According to DFT (r2SCAN), orthorhombic B1 Cu1 S1 Se1 in #24 has a hole Frohlich coupling of 0.226, a hole polaron binding of 13 meV and a mean longitudinal polar phonon of 56 meV.
At the DFT (r2SCAN) level, tetragonal O6 Ti1 Zr2 in #136 shows a hole Frohlich coupling of 3.20, a hole polaron binding of 281 meV, a hole polaron mass of 4.0 m_e and a mean longitudinal polar phonon of 84 meV.
At the DFT (r2SCAN) level, tetragonal ordered MgSe₀.₂S₀.₈ in #139 shows a hole Frohlich coupling of 2.48, a hole polaron binding of 120 meV and a mean longitudinal polar phonon of 47 meV.
According to DFT (r2SCAN), NZP-type RbZr₂(PO₄)₃ has a hole Frohlich coupling of 5.79 and a mean longitudinal polar phonon of 69 meV.
At the r2SCAN+rVV10 and r2SCAN level, tetragonal Bi1 Ga2 Se4 in #126 shows a hole Frohlich coupling of 1.48, a hole polaron binding of 32 meV, a hole polaron mass of 1.1 m_e and a mean longitudinal polar phonon of 21 meV.
At the r2SCAN+rVV10 and r2SCAN level, trigonal Mo3 S2 Se4 in #156 shows a hole Frohlich coupling of 0.030, a hole polaron binding of 1.1 meV and a hole polaron mass of 1.0 m_e.